According to r²SCAN+rVV10, SrAu2GeSn [Imm2, no. 44] has a unit cell volume of 226.4 Å³, a number of atoms in the cell of 10 and a volume per atom of 22.64 Å³.

At the PBE level, K2AgFeH6 [P4/mmm] shows a volume of the unit cell (Z = 1) of 123.5 Å³.

According to r²SCAN+rVV10, GaTh2 [I4/mcm, no. 140] has a conventional cell volume of 328.1 Å³, a number of atoms in the cell of 12 and a volume per atom of 27.34 Å³.

According to SevenNet-0 (machine-learned potential), In4Cu4AgPd3 [P3m1, no. 156] has a cell volume V of 197.3 Å³ and a number of atoms in the cell of 12.

According to PBEsol, RhLiSe2 [P-3m1, no. 164] has a volume of the unit cell (4 atoms) of 69.98 Å³ and a volume per atom of 17.50 Å³.

At the r²SCAN+D3(BJ)-ATM level, Rb3TlCl4 [I4/mmm] shows a cell volume V (16 atoms) of 554.5 Å³.

At the MACE-MPA-0 (machine-learned potential) level, Al5Ta [R32, no. 155] shows a volume of the conventional unit cell (hexagonal axes, Z = 3) of 282.9 Å³.

According to PET-OMat-S (machine-learned potential), Mg2Sc2MoWO8 [C2/m] (remark: not the ground state; doubtful: it relaxed to a cell whose proportions differ from the given one's by over 8%) has a cell volume of 351.2 Å³ and a number of atoms in the cell of 28.

At the r²SCAN+U+rVV10 level, Co2TlCsBr6 [C2/c, no. 15] shows a cell volume V of 1345 Å³ and a number of atoms in the cell of 40.

At the LDA level, Na2Pd3O4 [Immm] shows a cell volume (18 atoms) of 210.1 Å³ and a volume per atom of 11.67 Å³.

At the r²SCAN+rVV10 level, Ga2PbBr8 [C2/m, no. 12] shows a volume of the unit cell (Z = 2) of 749.3 Å³.

According to PBEsol, TaTiC2 [R-3m, no. 166] has a unit cell volume (hexagonal axes) of 125.5 Å³, a number of formula units Z of 3 and a volume per atom of 10.46 Å³.

According to r²SCAN+rVV10, C34H20 [C2] has a volume of the unit cell of 1167 Å³ and a number of atoms in the cell of 108.

According to MACE-MPA-0 (machine-learned potential), NiMoSi2 [P4/mmm, no. 123] has a unit cell volume of 50.57 Å³, a number of atoms in the cell of 4 and a volume per atom of 12.64 Å³.

According to r²SCAN+rVV10, rock salt germanium monoselenide [Fm-3m, no. 225] has a unit cell volume (Z = 4) of 173.7 Å³ and a volume per atom of 21.71 Å³.

At the PET-OMat-S (machine-learned potential) level, Ag3Ni [P4/mmm, no. 123] shows a unit cell volume of 63.65 Å³ and a number of atoms in the cell of 4.